Computed values

We ran r2SCAN on YBiWO6 (space group P-31c) and found that its K/G is 2.13, its P-wave velocity VP is 5.34 km/s, its transverse elastic wave velocity vt is 2.87 km/s, its average acoustic velocity is 3.20 km/s, its T_Debye is 395 K and its glass limit of κ_lat is 1.1 W/m-K.
We ran r2SCAN+U on La₅NiRe₃O₁₆ (space group P-1, No. 2) and found that its K/G is 2.48, its P-wave velocity VP is 5.40 km/s, its transverse elastic wave velocity vt is 2.77 km/s, its average acoustic velocity is 3.10 km/s, its T_Debye is 394 K and its glass limit of κ_lat is 1.1 W/m-K.